Computed values

We ran HSE on Sn on Ga's site next to Sn on Ga's site in β-Ga2O3 (C2/m) and found that its binding energy E_b (energy released on pairing) for Fermi level at the host's own trapped hole's level is -0.49 eV, its binding energy E_b (energy released on pairing) for E_F at midgap is -0.49 eV, its binding energy E_b (energy released on pairing) for E_F at the CBM is -0.49 eV and its binding energy E_b (energy released on pairing) for neutral pair from neutral constituents is -0.49 eV.